First-principles data

1. β-Ag2CO3: r2SCAN + SOC valence-band spin splitting Δ_v 0.00 meV, spin-splitting energy ΔE (CB) 0.00 meV
2. BaGa2TiO6 in C2/c: r2SCAN + SOC valence-band spin splitting Δ_v 0.00 meV, linear-in-k valence-band spin-splitting parameter 0.00 eV Å, spin-splitting energy ΔE (CB) 0.00 meV, conduction-band spin-splitting constant α 0.00 eV Å